Computed values

Fe1 Nb3 Ti2 (No. 166) was studied in PET-OMat-S (machine-learned potential), where its ΔHf equals 0.1 eV atom⁻¹.
I2 O4 Sr3 Te1 (No. 38) was studied in r2SCAN, where its ΔHf equals -2.3 eV atom⁻¹.
Hf6Ni7Al16 (Fm-3m) was studied in r2SCAN, where its ΔHf equals -0.7 eV atom⁻¹.
Within r2SCAN, copper(I) tetrathiophosphate (No. 121) is found to have a ΔHf of -0.4 eV atom⁻¹.
Within rev-vdW-DF2, CdSnSSe (P-6m2) is found to have a ΔHf of -0.5 eV atom⁻¹.
B2 Ni1 O6 V1 (No. 2) was studied in r2SCAN+U, where its ΔHf equals -2.3 eV atom⁻¹.
Lu2 O6 Sc1 Sn3 (No. 12) was studied in optPBE-vdW, where its ΔHf equals -2.6 eV atom⁻¹.
Within LDA, In1 O7 Si2 Y1 (No. 5) (remark: doubtful: it includes the strain energy of another functional's geometry) is found to have a ΔHf of -3.0 eV atom⁻¹.